InS [P63/mmc] / HSE06+D3 / cell length a 3.874 Å / unit-cell edge length c 16.64 Å / volumetric mass density 4.512 g/cc / mean NN distance 2.515 Å / minimum distance from S to its nearest neighbors 2.515 Å / distance from sulfur to the furthest atom in its first coordination sphere 2.515 Å [experiment: InS (orthorhombic, Pnnm): density = 5.2 g/cm³ (298 K)]